Computed values

When Ni3(SeO3)3·H2O (P-1) is calculated with r2SCAN+U, the energy above hull is 0.0 meV/atom and the density is 4.31 g/cm³.